DFT results

[DFT (r2SCAN)] tetragonal Ba2Hg3Mg4Pt (P4mm, no. 99): ρ = 7.25 g/cc, cohesive energy (E_coh) = 2.26 eV/atom, N(E_F) = 0.64 per eV per atom
[r²SCAN+rVV10] monoclinic C2MgNbO5 (C2/m, no. 12): ρ = 3.09 g/cc, energy relative to the most stable decomposition products = 261 meV/atom, cohesive energy (E_coh) = 6.26 eV/atom
[DFT (r2SCAN)] rhombohedral Al3IrZr2 (R-3m, no. 166): ρ = 7.41 g/cc, cohesive energy (E_coh) = 5.71 eV/atom, N(E_F) = 0.51 per eV per atom
[r²SCAN+rVV10] Lu2Al (I4/mcm): ρ = 8.25 g/cc, energy relative to the most stable decomposition products = 97 meV/atom, cohesive energy (E_coh) = 4.54 eV/atom, N(E_F) = 0.91 per eV per atom
[r²SCAN+U] monoclinic Mg3Mn2O6Ti (C2, no. 5): ρ = 4.46 g/cc, energy relative to the most stable decomposition products = 139 meV/atom
[DFT (r2SCAN)] tetragonal LiSi (I41/a, no. 88): ρ = 1.87 g/cc, energy relative to the most stable decomposition products = -8 meV/atom, cohesive energy (E_coh) = 3.33 eV/atom, N(E_F) = 0.01 per eV per atom; vs expt.: density 1.852 g/cm³
[DFT (r2SCAN)] Rh2VSb (I4/mmm): ρ = 10.33 g/cc, energy relative to the most stable decomposition products = 3 meV/atom, cohesive energy (E_coh) = 5.00 eV/atom, N(E_F) = 0.14 per eV per atom
[r²SCAN+rVV10] rhombohedral GeTe (R-3m, no. 166): ρ = 5.69 g/cc, energy relative to the most stable decomposition products = 42 meV/atom, cohesive energy (E_coh) = 3.31 eV/atom; vs expt.: GeTe (R3m): density 6.14 g/cm³, cohesive energy 589 kJ/mol (heats of formation)
[DFT (r2SCAN)] γ-TiH (P42/mmc): ρ = 4.10 g/cc, energy relative to the most stable decomposition products = -10 meV/atom, cohesive energy (E_coh) = 3.93 eV/atom, N(E_F) = 0.44 per eV per atom
[DFT (r2SCAN)] orthorhombic CuScSi (Pnma, no. 62): ρ = 4.87 g/cc, energy relative to the most stable decomposition products = -42 meV/atom, cohesive energy (E_coh) = 4.89 eV/atom, N(E_F) = 0.30 per eV per atom; vs expt.: density 4.81 g/cm³ (TiNiSi type, X-ray density, X-ray diffraction)
[r²SCAN+rVV10] tetragonal Rb2S4SiZn (I-4, no. 82): ρ = 3.22 g/cc, energy relative to the most stable decomposition products = 49 meV/atom, cohesive energy (E_coh) = 3.74 eV/atom
[r²SCAN+rVV10] cubic Ga3Y (Pm-3m, no. 221): ρ = 6.55 g/cc, energy relative to the most stable decomposition products = 48 meV/atom, cohesive energy (E_coh) = 3.92 eV/atom, N(E_F) = 0.43 per eV per atom
[DFT (r2SCAN)] Ca5CdPb3 (P63/mcm): ρ = 5.71 g/cc, energy relative to the most stable decomposition products = 35 meV/atom, cohesive energy (E_coh) = 2.83 eV/atom, N(E_F) = 0.67 per eV per atom
[r²SCAN+rVV10] trigonal Ca2I6Pb (P-3m1, no. 164): ρ = 4.73 g/cc, energy relative to the most stable decomposition products = 1 meV/atom, cohesive energy (E_coh) = 3.28 eV/atom
[DFT (r2SCAN)] MnCr4VS8 (P2/m): ρ = 3.94 g/cc, energy relative to the most stable decomposition products = 29 meV/atom, cohesive energy (E_coh) = 4.35 eV/atom
[DFT-PBEsol] trigonal CHfTa (P3m1, no. 156): ρ = 14.08 g/cc, average nearest-neighbor distance ⟨d_NN⟩ = 2.209 Å, lattice constant a = 3.153 Å, unit-cell parameter c = 5.089 Å, Ta-site bond length averaged over the 3 nearest neighbours = 2.184 Å